Mn2 O7 Si1 W1 (Cm, No. 8); SCAN (remark: another spin order may be lower); total spin moment 10.00 μB/formula unit
fluorite-type lanthanum dihydride (Fm3̄m, No. 225); SCAN; total spin moment 0.00 μB/formula unit
Cl6 In1 Mg1 Np1 (P3̄1c, No. 163); r²SCAN+rVV10; total spin moment 4.00 μB/formula unit
Ba1 Cu2 Ge2 (I4/mmm, No. 139); PBEsol; total spin moment 0.00 μB/formula unit